Computed values

## Zn4CdS5 (P3m1)
Boltzmann equation in r²SCAN results
coherence fraction κC/(κP + κC) at room temperature from r2SCAN BTE calculations: 2 %
directionally averaged lattice contribution to the thermal conductivity at room temperature (DFT, r2SCAN): 10.93 W/(m K)
lattice thermal conductivity anisotropy ratio κ_max/κ_min at room temperature (BTE, r2SCAN): 1.55
smallest eigenvalue of the κL tensor at room temperature (r2SCAN-BTE): 8.00 W/(m K)
average relative linewidth ⟨Γ/ω⟩ at room temperature from the r2SCAN phonon Boltzmann equation: 1.8 %

## GaCdCuS3 (Cm)
Boltzmann equation in r²SCAN results
coherence fraction κC/(κP + κC) at room temperature from r2SCAN BTE calculations: 2 %
directionally averaged lattice contribution to the thermal conductivity at room temperature (DFT, r2SCAN): 6.3 W/(m K)
lattice thermal conductivity anisotropy ratio κ_max/κ_min at room temperature (BTE, r2SCAN): 1.34
smallest eigenvalue of the κL tensor at room temperature (r2SCAN-BTE): 5.41 W/(m K)
average relative linewidth ⟨Γ/ω⟩ at room temperature from the r2SCAN phonon Boltzmann equation: 2.4 %

## InErO3 (P6_3cm)
Boltzmann equation in r²SCAN results
coherence fraction κC/(κP + κC) at room temperature from r2SCAN BTE calculations: 5 %
directionally averaged lattice contribution to the thermal conductivity at room temperature (DFT, r2SCAN): 10.6 W/(m K)
lattice thermal conductivity anisotropy ratio κ_max/κ_min at room temperature (BTE, r2SCAN): 1.15
smallest eigenvalue of the κL tensor at room temperature (r2SCAN-BTE): 10.11 W/(m K)
r2SCAN average phonon linewidth-to-frequency ratio at room temperature: 1.9 %

## double perovskite NbScBa2O6
Boltzmann equation in r²SCAN results
coherence fraction κC/(κP + κC) at room temperature from r2SCAN BTE calculations: 7 %
directionally averaged lattice contribution to the thermal conductivity at room temperature (DFT, r2SCAN): 6.96 W/(m K)
lattice thermal conductivity anisotropy ratio κ_max/κ_min at room temperature (BTE, r2SCAN): 1.00
smallest eigenvalue of the κL tensor at room temperature (r2SCAN-BTE): 6.96 W/(m K)
average relative linewidth ⟨Γ/ω⟩ at room temperature from the r2SCAN phonon Boltzmann equation: 2.2 %

## CuTh2P3O12 (C2/c)
Boltzmann equation in r²SCAN results
coherence fraction κC/(κP + κC) at room temperature from r2SCAN BTE calculations: 34 %
BTE-calculated mean phonon thermal conductivity κph at room temperature using the r²SCAN functional: 1.36 W/(m K)
ratio of the largest to the smallest principal lattice thermal conductivity at room temperature calculated with r2SCAN: 1.2
minimum over directions of the r2SCAN lattice thermal conductivity (LTC) at room temperature: 1.20 W/(m K)
r2SCAN average phonon linewidth-to-frequency ratio at room temperature: 3.7 %

## double perovskite HoSr2SbO6
Boltzmann equation in r²SCAN results
coherence fraction κC/(κP + κC) at room temperature from r2SCAN BTE calculations: 11 %
directionally averaged lattice contribution to the thermal conductivity at room temperature (DFT, r2SCAN): 3.53 W/(m K)
lattice thermal conductivity anisotropy ratio κ_max/κ_min at room temperature (BTE, r2SCAN): 1.10
smallest eigenvalue of the κL tensor at room temperature (r2SCAN-BTE): 3.39 W/(m K)
r2SCAN average phonon linewidth-to-frequency ratio at room temperature: 2.5 %

## Ra2IBrF2 (P4/nmm)
DFT (r2SCAN) results
coherence fraction κC/(κP + κC) at room temperature from r2SCAN BTE calculations: 8 %
lattice thermal conductivity anisotropy ratio κ_max/κ_min at room temperature (BTE, r2SCAN): 2.21
smallest eigenvalue of the κL tensor at room temperature (r2SCAN-BTE): 0.71 W/(m K)
average relative linewidth ⟨Γ/ω⟩ at room temperature from the r2SCAN phonon Boltzmann equation: 2.8 %
LTC in the direction of easiest heat flow at room temperature from the phonon Boltzmann equation at the r2SCAN level: 1.56 W/(m K)
κ-weighted median phonon MFP (r2SCAN, BTE, 300 K): 10.1 nm

## PtSnSe (Pca21)
DFT (r2SCAN) results
coherence fraction κC/(κP + κC) at room temperature from r2SCAN BTE calculations: 1 %
ratio of the largest to the smallest principal lattice thermal conductivity at room temperature calculated with r2SCAN: 1.3
minimum over directions of the r2SCAN lattice thermal conductivity (LTC) at room temperature: 8.50 W/(m K)
r2SCAN average phonon linewidth-to-frequency ratio at room temperature: 0.4 %
LTC in the direction of easiest heat flow at room temperature from the phonon Boltzmann equation at the r2SCAN level: 11.01 W/(m K)
κ-weighted median phonon MFP (r2SCAN, BTE, 300 K): 114.3 nm